Al$_{2}$OSc$_{6}$ [Fm$\bar{3}$m], S$_\text{O}$ defect, 1 out of 4 / DFT-PBEsol / density of states within about 0.4 eV of the Fermi energy 0.948 states/eV per atom
Sn$_{3}$Sr$_{5}$ [I4/mcm] / HSE06 with spin–orbit coupling / intrinsic electrical conductivity divided by the relaxation time at 300 K 5.5 ×10¹⁸ per Ω m s / intrinsic electrical conductivity divided by the relaxation time at 600 K 9.1 ×10¹⁸ per Ω m s / intrinsic electrical conductivity divided by the relaxation time at 900 K 13 ×10¹⁸ per Ω m s